{"formula": "AgSbTe2", "sg": "No. 62", "xc": "PBEsol", "calculated density [g/cm3]": 6.495, "average nearest-neighbor distance [angstrom]": 2.760, "lattice parameter a [angstrom]": 6.923, "lattice parameter b [angstrom]": 4.367, "unit-cell edge length c [angstrom]": 16.40, "average distance from the Te site to its first coordination shell [angstrom]": 2.816, "experiment": "AgSbTe2 (Fm-3m): density = 7.12 g/cm³ (X-ray density)"}
{"formula": "BiPtTe (bismuth platinum telluride)", "sg": "No. 164", "xc": "r2SCAN", "calculated density [g/cm3]": 11.00, "E_compound − E_competing phases [meV per atom]": 20, "cohesive energy (E_coh) [eV per atom]": 3.76, "density of states at the Fermi level [per eV per atom]": 0.41, "experiment": "BiPtTe (maslovite, Pa-3): density = 11.81 g/cm³"}